Crystal	Space group	Functional	Refractive index at long wavelengths	Electronic permittivity	Refractive index at 589 nm	Birefringence at long wavelengths	Birefringence at 589 nm	Abbe number
monoclinic C₉H₉F₃N₂O₃S	P2₁, no. 4	r²SCAN+rVV10 shifted to the HSE06 gap	1.68	2.83	1.71	0.196	0.223	29
C5H9N2O4P	P21	r²SCAN+rVV10 shifted to the HSE06 gap	1.67	2.80	1.71	0.162	0.176	23